Simulation summary

r2SCAN meta-GGA run on Ca2Sc2O5 (Pnma) finished: M_tot = 0.00 μB per formula unit